{"formula": "ThP (100) grown on La₃TaO₇ (001)", "xc": "r2SCAN+rVV10", "remark": "this method failed a lab check: work of separation", "work of separation (WoS) [J/m2]": 1.04}
{"formula": "BaNbO₃ (100) grown on IrSi (011)", "xc": "r2SCAN+rVV10", "work of separation (WoS) [J/m2]": 2.33, "minimum distance across the interface d_min [angstrom]": 1.70, "contact potential [eV]": -2.49}
{"formula": "MoSi₂ (001) grown on Ca₄P₂O (001)", "xc": "r2SCAN+rVV10", "remark": "this method failed a lab check: work of separation", "work of separation (WoS) [J/m2]": 1.23}
{"formula": "Imma Zn2SnO4(001) [spinel (100)] on C2/c Ba2ZnO3(010)", "xc": "r2SCAN+rVV10", "work of separation (WoS) [J/m2]": 1.59, "minimum distance across the interface d_min [angstrom]": 1.90, "interfacial dipole energy [eV]": 2.79}
{"formula": "P-1 In4Sn3O12(001) on P-3m1 BaMg2Sb2(0001)", "xc": "r2SCAN+rVV10", "work of separation (WoS) [J/m2]": 2.04, "minimum distance across the interface d_min [angstrom]": 1.90, "interfacial dipole energy [eV]": 1.52}
{"formula": "F-43m CdS(110) on P63/m PrBr3(10-10)", "xc": "r2SCAN+rVV10", "work of separation (WoS) [J/m2]": 0.228, "minimum distance across the interface d_min [angstrom]": 2.75, "interfacial dipole energy [eV]": 0.0598}
{"formula": "NdCd (100) grown on InF₃ (11-20)", "xc": "r2SCAN+rVV10", "remark": "this method failed a lab check: work of separation", "work of separation (WoS) [J/m2]": 4.74}
{"formula": "CoAl₂O₄ (100) grown on zinc-blende BN (100)", "xc": "r2SCAN+rVV10", "work of separation (WoS) [J/m2]": 4.18, "minimum distance across the interface d_min [angstrom]": 1.47, "interfacial dipole energy [eV]": -2.41}
{"formula": "rhombohedral CuAlO₂ (01-12) grown on hexagonal MoTe₂ (0001)", "xc": "r2SCAN+rVV10", "work of separation (WoS) [J/m2]": 0.485, "minimum distance across the interface d_min [angstrom]": 3.14, "interfacial dipole energy [eV]": 0.138}
{"formula": "LiI (110) grown on Zn₂SnO₄ (010) [spinel (110)], fit 2", "xc": "r2SCAN+rVV10", "work of separation (WoS) [J/m2]": 1.17, "minimum distance across the interface d_min [angstrom]": 1.87, "interfacial dipole energy [eV]": 0.461}
{"formula": "Fm-3m MgO(100) on I4/mmm Sr4P2O(001)", "xc": "r2SCAN+rVV10", "work of separation (WoS) [J/m2]": 0.59, "minimum distance across the interface d_min [angstrom]": 2.60, "interfacial dipole energy [eV]": -0.17}
{"formula": "Pt (110) grown on CaGa₄O₇ (110)", "xc": "r2SCAN+rVV10", "remark": "this method failed a lab check: work of separation", "work of separation (WoS) [J/m2]": 1.89}